crystal, space group, theory, result, observed
nitratine (NNaO₃), "R-3c, rhombohedral", r2SCAN meta-GGA, formation energy per atom -1.00 eV atom⁻¹, formation enthalpy = -467.85 kJ/mol (298 K)
F₇Ir, "Aea2, orthorhombic", r2SCAN meta-GGA, cell volume per atom 14.8 Å³/atom, -
SnSi3Ge4, R3m, DFT-LDA, density of electronic states g(E) within roughly 0.4 eV on either side of the Fermi level 0.074 states/eV per atom, -
BaSn₃, "I4/mmm, tetragonal", r2SCAN meta-GGA, density ρ 6.43 g/cm3; signed distance to the hull of all other phases (positive above) 46 meV/atom; cohesive energy (E_coh) 3.43 eV atom⁻¹; DOS at E_F 0.42 per eV per atom, -